First-principles data

* La2MgCu3 (P-3m1): DFT (r2SCAN) resistivity times mean free path along worst axis 23.1 ×10⁻¹⁶ Ω m²
* LaPd9Bi2 (P4/mmm): DFT (r2SCAN) resistivity times mean free path along worst axis 43.3 ×10⁻¹⁶ Ω m²
* Sc3Mg3PtSi2 (P-62m): DFT (r2SCAN) resistivity times mean free path along worst axis 61.1 ×10⁻¹⁶ Ω m²
* Y3RuSi3 (Pnma): DFT (r2SCAN) resistivity times mean free path along worst axis 80.4 ×10⁻¹⁶ Ω m²
* La3Au5 (Fdd2): DFT (r2SCAN) resistivity times mean free path along worst axis 36.5 ×10⁻¹⁶ Ω m²
* Ca2IrGa2 (C2/m): DFT (r2SCAN) resistivity times mean free path along worst axis 55.2 ×10⁻¹⁶ Ω m²
* ScTaAl2 (P4/mmm): DFT (r2SCAN) resistivity times mean free path along worst axis 42.5 ×10⁻¹⁶ Ω m²
* Mo2Ga2Al7 (C2/m): DFT (r2SCAN) resistivity times mean free path along worst axis 55.8 ×10⁻¹⁶ Ω m²
* Hf6ZrAl (Amm2): DFT (r2SCAN) resistivity times mean free path along worst axis 24.5 ×10⁻¹⁶ Ω m²
* Ba2Zn2GeSi (P4mm): DFT (r2SCAN) resistivity times mean free path along worst axis 717 ×10⁻¹⁶ Ω m²
* CuZr6N4 (Cmcm): DFT (r2SCAN) resistivity times mean free path along worst axis 25.4 ×10⁻¹⁶ Ω m²
* La3Ge5 (P-62c): DFT (r2SCAN) resistivity times mean free path along worst axis 123 ×10⁻¹⁶ Ω m²
* LuAuSi (P-6m2): DFT (r2SCAN) resistivity times mean free path along worst axis 79.5 ×10⁻¹⁶ Ω m²
* Nb4AlC2S (P-6m2): DFT (r2SCAN) resistivity times mean free path along worst axis 87.6 ×10⁻¹⁶ Ω m²
* Hf3ZrV8 (P3m1): DFT (r2SCAN) resistivity times mean free path along worst axis 18.5 ×10⁻¹⁶ Ω m², spin polarisation of current 23 %
* TiTa2Be9 (R-3m): DFT (r2SCAN) resistivity times mean free path along worst axis 25.1 ×10⁻¹⁶ Ω m²
* Ag3Zn2Al (Cmmm): DFT (r2SCAN) resistivity times mean free path along worst axis 13.3 ×10⁻¹⁶ Ω m²
* BaAg2SbTe4 (I222): r2SCAN+rVV10 resistivity times mean free path along worst axis 51.6 ×10⁻¹⁶ Ω m²
* La8Co2Ru (C2/m): DFT (r2SCAN) resistivity times mean free path along worst axis 40.2 ×10⁻¹⁶ Ω m²
* NbZnAl (Imma): DFT (r2SCAN) resistivity times mean free path along worst axis 58.3 ×10⁻¹⁶ Ω m²
* TiMn4Ga (C2/m): DFT (r2SCAN) resistivity times mean free path along worst axis 26.5 ×10⁻¹⁶ Ω m²
* HfTi2Ru (Immm): DFT (r2SCAN) resistivity times mean free path along worst axis 15.2 ×10⁻¹⁶ Ω m²
* Sr3Ca12Zn (P4/mmm): DFT (r2SCAN) resistivity times mean free path along worst axis 26.5 ×10⁻¹⁶ Ω m²
* FePt5As (P4/mmm): DFT (r2SCAN) resistivity times mean free path along worst axis 41.3 ×10⁻¹⁶ Ω m²